Computed values

Within r2SCAN, harmonic, Pt16Sn16S15 (R3) is found to have an upper-to-lower edge frequency ratio of the lowest phonon band gap (r2SCAN, 1 if no gap) of 1.11, a DFT-r2SCAN zero point energy of 33.6 meV per atom and a vibrational contribution to the entropy at 298 K using the r²SCAN functional of 1523 J/(mol K). Within r2SCAN, harmonic, Cd3InAlO6 (R3m) is found to have an upper-to-lower edge frequency ratio of the lowest phonon band gap (r2SCAN, 1 if no gap) of 1.04, a DFT-r2SCAN zero point energy of 59.1 meV per atom and a vibrational contribution to the entropy at 298 K using the r²SCAN functional of 255 J/(mol K). HgMo2Te4 (R-3m) was studied in r2SCAN+rVV10, harmonic, where its upper-to-lower edge frequency ratio of the lowest phonon band gap (r2SCAN, 1 if no gap) equals 1.3, its DFT-r2SCAN zero point energy equals 26.1 meV per atom and its vibrational contribution to the entropy at 298 K using the r²SCAN functional equals 287.0 J/(mol K). Within r2SCAN, harmonic, Li2Ni2Ga3 (R-3m) is found to have an upper-to-lower edge frequency ratio of the lowest phonon band gap (r2SCAN, 1 if no gap) of 1.04, a DFT-r2SCAN zero point energy of 40.5 meV per atom and a vibrational contribution to the entropy at 298 K using the r²SCAN functional of 199.5 J/(mol K).